We ran r2SCAN+U on MnNiBi2O6 in P21/c and found that its mean atomic volume is 11.6 Å³ per atom. When Ba2CaBi2 in Cmc21 is calculated with r2SCAN + spin-orbit coupling (remark: The undoped crystal's own electrons and holes change the coefficient by 10 μV/K or more up to 10¹⁸ per cm³ at 900 K, and the second set's often at heavier doping and lower temperature too. Those values hang on the gap, and on giving electrons and holes the same relaxation time. r2SCAN usually makes a gap too narrow), the equilibrium electron-hole pair density of the undoped crystal at 600 K is 1.4e+16 cm^-3 and the equilibrium electron-hole pair density of the undoped crystal at 900 K is 4.7e+17 cm^-3. We ran r2SCAN+rVV10 on ScNa2KCl6 in R3 and found that its CBM effective mass is 33.00 m0. When Ag4LaCa2 in Immm is calculated with r2SCAN, the absolute value of eQV_zz/h at the lanthanum nucleus is 12.2 MHz and the position of the highest-frequency peak in the lanthanum NQR spectrum is 2.38 MHz. We ran r2SCAN+rVV10 on Cu2BaSb3 in I4/mmm and found that its free-carrier plasma frequency is 5.32 eV, its r.m.s. Fermi speed is 10.6 ×10⁵ m/s, its ρ_0 × λ is 19.7 ×10⁻¹⁶ Ω m², its lowest free-carrier plasma energy is 1.05 eV, its maximum plasma energy ħω_p is 6.48 eV and its product of bulk resistivity and mean free path (ρ_0λ) along the optimal axis is 13.4 ×10⁻¹⁶ Ω m². We ran r2SCAN on BaTl2O4 in Fd-3m and found that its convex hull distance ΔE_hull is 56 meV per atom, its cohesive energy is 3.90 eV atom⁻¹, its density is 8.22 g/cc and its SOC-corrected formation energy is -1.360 eV atom⁻¹. We ran r2SCAN on GeV4S8(210) in F-43m (top layer S (out of VS), then S (out of 3 S), V, 2 S (out of 3 S), V (out of VS) and Ge, from the bulk band edges) and found that its surface EA is 5.24 eV. We ran HSE06 on ZnHgMg2S4 in I-42m (+1.5% shear strain between [100] and [001]) and found that its theoretical band-gap energy is 2.80 eV. We ran r2SCAN+U and HSE06 on V2Mn2BaO8 in R-3 and found that its static dielectric constant is 12.1. When NbLuCa2O6 in P21/c (at 600 K) is calculated with r2SCAN, the median free path of the heat carriers is 12 nm, the median v_g (heat carriers) is 3.2 km/s and the median phonon lifetime (heat-carrying modes) is 2.8 ps. When Ho2InGe2 in P4/mbm is calculated with r2SCAN, the ε′(633 nm) is -1.5 and the imaginary part of the relative permittivity at 633 nm is 28. When SnMn2MoN in P4/mmm is calculated with r2SCAN, the mean atomic volume is 13.7 Å³ per atom. We ran r2SCAN on VTiGe in P4/nmm (+2.4% shear strain between [001] and [110]) and found that its mean nearest-neighbor separation is 2.561 Å, its d_min(V–first shell) is 2.515 Å and its first-shell V bond distance (max.) is 2.590 Å. We ran r2SCAN on V5Cr in Cmmm and found that its imaginary part of the interband dielectric function at 0.5 eV is 69, its imaginary part of the interband dielectric function at 0.75 eV is 38, its imaginary part of the interband dielectric function at 1 eV is 29, its imaginary part of the interband dielectric function at 1.25 eV is 23, its imaginary part of the interband dielectric function at 1.5 eV is 20 and its imaginary part of the interband dielectric function at 2 eV is 22. We ran r2SCAN on the (110) surface of Lu2O2(CO3) in Cmcm and found that its surface ionization potential (IP) is 6.86 eV. We ran r2SCAN on Mo4N2H(01-13) in P-3m1 and found that its electron work function is 4.05 eV.